Simulation summary

With SevenNet-0 (machine-learned potential), we obtain for MgYIr₂In₂ [#164] (remark: doubtful: it relaxed to a cell whose proportions differ from the given one's by over 8%) a volume of the conventional unit cell (6 atoms) of 118.4 Å³ and a volume per atom of 19.73 Å³.
Calculations on Bi₆TeSe₅ [#156] with PBE+D3(BJ) yield a volume of the conventional unit cell (Z = 1) of 358.0 Å³ and a volume per atom of 29.84 Å³.
Calculations on Li₂PbGeO₄ [#31] with r2SCAN meta-GGA yield a volume of the conventional unit cell (16 atoms) of 200.0 Å³.
Calculations on La₃Au₃Sb₄ [#220] with r²SCAN+rVV10 yield a volume of the conventional unit cell of 1048 Å³ and a number of atoms in the cell of 40.
With r2SCAN meta-GGA, we obtain for NaGdCu₂F₈ [#97] a volume of the conventional unit cell of 300.5 Å³, a number of formula units Z of 2 and a volume per atom of 12.52 Å³.
With vdW-DF-cx, we obtain for B2 LuIr [#221] a volume of the conventional unit cell of 36.50 Å³ and a number of atoms in the cell of 2.
Calculations on PtInSn [I-4m2] with PET-OMat-S (machine-learned potential) yield a volume of the conventional unit cell of 136.8 Å³ and a number of atoms in the cell of 6.
Calculations on C14 ScFe₂ [#194] with RPBE yield a volume of the conventional unit cell of 175.6 Å³, a number of formula units Z of 4 and a volume per atom of 14.63 Å³.
With optB88-vdW, we obtain for Ca₃La₃Sn₂ [#47] a volume of the conventional unit cell of 262.9 Å³, a number of formula units Z of 1 and a volume per atom of 32.86 Å³.
Calculations on CrFeNi₂ [#47] with SevenNet-l3i5 (machine-learned potential) yield a volume of the conventional unit cell of 44.24 Å³, a number of atoms in the cell of 4 and a volume per atom of 11.06 Å³.
With HSE06 hybrid DFT, we obtain for orthorhombic Ca2Si [Pnma] a volume of the conventional unit cell (12 atoms) of 332.8 Å³.
With MS-PBEl, we obtain for Au₃SbSe₄ [#121] a volume of the conventional unit cell of 429.0 Å³, a number of atoms in the cell of 16 and a volume per atom of 26.81 Å³.
Calculations on FeNi₂Cd₃ [#227] with DFT (PBE) yield a volume of the conventional unit cell of 1527 Å³ and a number of atoms in the cell of 96.
With r²SCAN+rVV10, we obtain for CsAuO [#63] a volume of the conventional unit cell (12 atoms) of 350.5 Å³ and a volume per atom of 29.21 Å³.
With PET-OMat-S (machine-learned potential), we obtain for ordered Sn₀.₅Ge₀.₁₂₅Si₀.₃₇₅ [#25] a volume of the conventional unit cell (8 atoms) of 226.8 Å³ and a volume per atom of 28.34 Å³.
Calculations on AgAsS₃ [#62] with r²SCAN+rVV10 yield a volume of the conventional unit cell (Z = 4) of 486.0 Å³.
Calculations on LuIr₃B [#221] with r2SCAN meta-GGA yield a volume of the conventional unit cell of 72.50 Å³ and a number of atoms in the cell of 5.
With r2SCAN meta-GGA, we obtain for Ba₆RhPt₂ [#58] a volume of the conventional unit cell of 778.7 Å³ and a number of atoms in the cell of 18.
With r2SCAN meta-GGA, we obtain for TiRhSn [#189] a volume of the conventional unit cell (Z = 3) of 153.1 Å³ and a volume per atom of 17.01 Å³.
Calculations on La₂S₃ [#167] with DFT (PBEsol) yield a volume of the conventional unit cell (hexagonal axes) of 856.8 Å³ and a number of formula units Z of 6.
With HISS, we obtain for Mn₃PdC [#221] (remark: not the ground state) a volume of the conventional unit cell of 70.81 Å³, a number of formula units Z of 1 and a volume per atom of 14.16 Å³.
With r2SCAN meta-GGA, we obtain for Sr₂Li₂HfSe₅ [#12] a volume of the conventional unit cell (20 atoms) of 490.3 Å³.
Calculations on GdYO₂S [#156] with r2SCAN meta-GGA yield a volume of the conventional unit cell of 84.00 Å³ and a number of formula units Z of 1.
With MACE-MPA-0+D3(BJ) (machine-learned potential), we obtain for Sb4S3Te3 [C2/m] a volume of the conventional unit cell of 572.8 Å³ and a number of atoms in the cell of 20.